crystal & space group & method & energy above hull [meV/atom] & cohesive energy [eV/atom] & states at Fermi level [per eV per atom] & unenhanced Sommerfeld coefficient [mJ/(mol K²)] & density [g/cm³] & formation energy with spin-orbit coupling [eV/atom] \\
\hline
MnIr4Al5 & P4/mmm & r²SCAN & 35 & 5.86 & 0.18 & 4.2 & 11.79 & -0.865 \\